CaF2 in Fm-3m, O on F's site next to interstitial F by r2SCAN meta-GGA (remark: O_F–F_i(+2) has rearranged away from the named sites; the host may rearrange around O_F(+2)) -> complex binding energy (O(F)•• + Fᵢ× ⇌ (O(F)-Fᵢ)••, isolated defects minus complex) 1.19 eV
baddeleyite-type HfO₂, magnesium replacing hafnium neighboring sulfur replacing oxygen by r2SCAN meta-GGA (remark: Mg_Hf–S_O(+6) may not be converged; the host may rearrange around S_O(+6); S_O(+6) may not be converged) -> complex binding energy (Mg(Hf)× + S(O)•••••• ⇌ (Mg(Hf)-S(O))••••••, isolated defects minus complex) 3.51 eV
zinc-blende GaAs, boron replacing gallium neighboring nitrogen replacing arsenic by HSE06 hybrid DFT -> complex binding energy (E_F at the VBM, isolated defects minus complex) -0.63 eV, complex binding energy (E_F at midgap, isolated defects minus complex) -0.63 eV, complex binding energy (neutral pair from neutral constituents, isolated defects minus complex) -0.63 eV
hexagonal La₂O₃ in P-3m1, #164, nitrogen replacing oxygen neighboring a vacancy on the lanthanum sublattice by r2SCAN meta-GGA -> complex binding energy (N(O)× + V(La)′′′ ⇌ (N(O)-V(La))′′′, isolated defects minus complex) 0.08 eV, complex binding energy (N(O)′ + V(La)′′′ ⇌ (N(O)-V(La))′′′′, isolated defects minus complex) -0.66 eV
diamond cubic Si in Fd-3m, Zn on Si's site next to interstitial C by HSE06 hybrid DFT (remark: Zn_Si–C_i can rearrange into a lower defect) -> complex binding energy (E_F at the CBM, isolated defects minus complex) 0.77 eV
sinoite (Si₂N₂O), carbon replacing nitrogen neighboring a vacancy on the nitrogen sublattice by r2SCAN meta-GGA (remark: C_N–v_N can rearrange into a lower defect; v_N(0) can rearrange into a lower defect; v_N can rearrange into a lower defect) -> complex binding energy (C(N)′ + V(N)× ⇌ (C(N)-V(N))′, isolated defects minus complex) 0.44 eV
HfZrO4 in Pc, Si on Hf's site next to a vacancy of O, an ordered alloy by HSE06 hybrid DFT -> complex binding energy (Si(Hf)× + V(O)•• ⇌ (Si(Hf)-V(O))••, isolated defects minus complex) 1.37 eV, complex binding energy (Si(Hf)× + V(O)× ⇌ (Si(Hf)-V(O))×, isolated defects minus complex) 0.70 eV, complex binding energy (Si(Hf)′ + V(O)× ⇌ (Si(Hf)-V(O))′, isolated defects minus complex) 0.86 eV
low quartz (SiO₂), gallium replacing silicon neighboring sulfur replacing oxygen by PBE0 (remark: Ga_Si–S_O(+3) has rearranged away from the named sites; Ga_Si–S_O(+3) may not be converged; S_O(+2) may not be converged; the host may rearrange around S_O(+2)) -> complex binding energy (Ga(Si)• + S(O)•• ⇌ (Ga(Si)-S(O))•••, isolated defects minus complex) 4.66 eV